Computed values

1. Sc2CoCuC [P4/mmm, no. 123]: r²SCAN wavelength (dip in reflectance) 670 nm, reflectance (dip in reflectance) 41 %
2. Sc3ZnC [Imma, no. 74]: r²SCAN wavelength (dip in reflectance) 650 nm, reflectance (dip in reflectance) 41 %
3. SrLa2MgIr [P4/mmm, no. 123]: r²SCAN wavelength (dip in reflectance) 650 nm, reflectance (dip in reflectance) 52 %
4. NaLuCu2P2 [P-3m1]: r²SCAN wavelength (dip in reflectance) 410 nm, reflectance (dip in reflectance) 30 %
5. CaAuIn3 [P2_1/m, no. 11]: r²SCAN wavelength (dip in reflectance) 560 nm, reflectance (dip in reflectance) 64 %
6. LaMg12 [I4/mmm, no. 139]: r²SCAN wavelength (dip in reflectance) 520 nm, reflectance (dip in reflectance) 74 %
7. CuPt2RhO6 [Cmmm]: r²SCAN+U wavelength (dip in reflectance) 700 nm, reflectance (dip in reflectance) 29 %
8. Ba2Pd3AgSb4 [P-4m2, no. 115]: r²SCAN+rVV10 wavelength (dip in reflectance) 500 nm, reflectance (dip in reflectance) 24 %
9. AgCuSn2Te4 [Fmm2, no. 42]: r²SCAN+rVV10 wavelength (dip in reflectance) 550 nm, reflectance (dip in reflectance) 34 %
10. LaPt2In [R-3m]: r²SCAN wavelength (dip in reflectance) 460 nm, reflectance (dip in reflectance) 44 %
11. Sr2Ag4InSn3 [P-4m2, no. 115]: r²SCAN wavelength (dip in reflectance) 500 nm, reflectance (dip in reflectance) 36 %
12. YAgPd6O8 [Pm-3, no. 200]: r²SCAN wavelength (dip in reflectance) 500 nm, reflectance (dip in reflectance) 31 %
13. CaScSe2 [P4/nmm, no. 129]: r²SCAN wavelength (dip in reflectance) 610 nm, reflectance (dip in reflectance) 6 %
14. TbCoSi [P4/nmm, no. 129]: r²SCAN wavelength (dip in reflectance) 420 nm, reflectance (dip in reflectance) 35 %
15. CaAgBi2 [P4/nmm, no. 129]: r²SCAN+rVV10 wavelength (dip in reflectance) 520 nm, reflectance (dip in reflectance) 27 %
16. Ni3Zn2Al8 [Cmmm, no. 65]: r²SCAN wavelength (dip in reflectance) 670 nm, reflectance (dip in reflectance) 48 %
17. LaRh2B2 [I4/mmm, no. 139]: r²SCAN wavelength (dip in reflectance) 450 nm, reflectance (dip in reflectance) 42 %
18. SrPdZnSi2 [I-4m2, no. 119]: r²SCAN wavelength (dip in reflectance) 670 nm, reflectance (dip in reflectance) 35 %
19. Er5NiPb3 [P6_3/mcm, no. 193]: r²SCAN wavelength (dip in reflectance) 550 nm, reflectance (dip in reflectance) 44 %
20. LaPt2Ga [P6_3/mmc, no. 194]: r²SCAN wavelength (dip in reflectance) 490 nm, reflectance (dip in reflectance) 41 %
21. YPdAl6 [P4/mmm]: r²SCAN wavelength (dip in reflectance) 490 nm, reflectance (dip in reflectance) 58 %
22. BaPtSi [P2_13, no. 198]: r²SCAN wavelength (dip in reflectance) 650 nm, reflectance (dip in reflectance) 42 %
23. ScNi4Pt [F-43m, no. 216]: r²SCAN wavelength (dip in reflectance) 390 nm, reflectance (dip in reflectance) 45 %
24. Ca5Pt2Ge [I4/mcm, no. 140]: r²SCAN wavelength (dip in reflectance) 500 nm, reflectance (dip in reflectance) 44 %